Simulation summary

Crystal, Space group, System, Method, Remark, Result
Ba₃Sb₂, P3̄m1, absolute temperature 300 K, r2SCAN+rVV10, -, lattice thermal conductivity (a) 1.2 W/(m K); lattice thermal conductivity (b) 1.2 W/(m K); lattice thermal conductivity (c) 1.1 W/(m K)
Li₃CuB₃O₇, P1̄, -, hybrid DFT (HSE06), -, sizes of the largest moments within atomic spheres (Cu) 0.75 μB
HgCd₂, I4/mmm, (211) surface plane, r2SCAN+rVV10, -, surface energy 0.71 J/m²
Ba3Ga2HfO8, P-3m1, -, DFT (r2SCAN), has imaginary modes; without LO-TO splitting, top optical phonon 813 cm⁻¹
K2GeF6, P63mc, -, DFT (r2SCAN), -, theoretical band gap 7.33 eV
Rb₂NaGaAs₂, Ibam, -, r2SCAN+rVV10, -, energy of formation -0.64 eV per atom
film of TaO₂(100) [P4₂/mnm] on Bi₄Si₃O₁₂(110) [I4̄3d], -, -, r2SCAN+rVV10 with HSE06 band edges, this method failed a lab check: a barrier's change between two metals on one substrate, electron barrier 1.46 eV; hole barrier 3.38 eV
La₂FeNiGe₄, Amm2, -, DFT (r2SCAN), -, density 7.15 g/cm³
BaCaSnF₈, Cm, -, r2SCAN+D3(BJ)-ATM, -, mean electronic relative permittivity 2.171; long-wavelength refractive index (mean over directions) 1.473
Sc₂O₃(110)–RuAl(110) interface, -, -, r2SCAN+rVV10, this method failed a lab check: a work of adhesion's change between two substrates, work of separation 1.34 J/m²; work of adhesion (at most twice the metal's surface energy) 1.34 J/m²; contact angle 120 degrees
HfNF, P21/c, -, DFT (r2SCAN), -, energy of formation -2.85 eV per atom
Na₂Sr₃PaSe₆, C2/m, -, hybrid DFT (HSE06), -, theoretical least direct gap 2.32 eV